First-principles data

YCuMg2S4 [Cmcm] by r2SCAN → ρ_calc 3.73 g/cm^3, energy of cohesion 4.49 eV atom⁻¹
VCuSi2 [I4/mmm] by r2SCAN → ρ_calc 5.79 g/cm^3, formation energy with respect to competing phases 193 meV atom⁻¹, energy of cohesion 4.64 eV atom⁻¹, total density of states (TDOS) at EF 0.18 per eV per atom
LiCu2VSe4 [P-42m] by HSE06 → ρ_calc 4.207 g/cm^3, average nearest-neighbor distance 2.363 Å, a 5.627 Å, unit cell dimension c 6.243 Å, average Li-site bond length (4 nearest neighbors) 2.559 Å
Fe2(O2)(P2O7) [C2/c] by r2SCAN+U → ρ_calc 2.66 g/cm^3, formation energy with respect to competing phases 131 meV atom⁻¹